Simulation summary

ZrSi2O6 (space group No. 15); r2SCANh; cell volume V: 459.4 Å³; number of formula units Z: 4